Computed values

crystal	symmetry	case	theory	remark	result	experiment
monoclinic Ag2 Li2 O4 Zr1	C2/m, monoclinic	-	r2SCAN	-	average ε$_{∞}$ 4.625; directionally averaged long-wavelength refractive index 2.151	-
tetragonal NaBiS$_{2}$ (sodium bismuth sulfide)	I4$_{1}$/amd, tetragonal	-	PBEsol	doubtful	average ε$_{∞}$ 17.38; directionally averaged long-wavelength refractive index 4.169	-
MgZnSSe	R3m	+3% biaxial strain in the (10-10) plane	PBEsol	doubtful	average ε$_{∞}$ 5.623; directionally averaged long-wavelength refractive index 2.371	-
orthorhombic As1 Li4 Na2 Sb1	Pmm2, orthorhombic	-	PBEsol	doubtful	average ε$_{∞}$ 8.662; directionally averaged lattice thermal conductivity κ$_{L}$ at 300 K 1.236 W/m-K; κ$_{l}$,avg (300 K, no isotope scattering) 1.240 W/m-K; directionally averaged long-wavelength refractive index 2.943	-
tetragonal Ag2 Be1 Se4 Si1	I$\bar{4}$, tetragonal	-	PBEsol	doubtful	average ε$_{∞}$ 8.297; directionally averaged long-wavelength refractive index 2.881	-
hexagonal As1 Be1 Cs1	P$\bar{6}$m2, hexagonal	-	PBEsol	doubtful	average ε$_{∞}$ 7.788; directionally averaged long-wavelength refractive index 2.791	-
Au2Al2Se3S	P1	-	PBEsol	doubtful	average ε$_{∞}$ 10.48; directionally averaged long-wavelength refractive index 3.237	-
beta-aluminum titanate	-	+1.5% biaxial strain in the (100) plane, other dimensions held	r2SCAN+D3(BJ)-ATM	-	average ε$_{∞}$ 3.866; directionally averaged long-wavelength refractive index 1.966	unstrained Al2TiO5 (orthorhombic, Cmcm): refractive index 2.04 (at 589 nm, greatest principal value)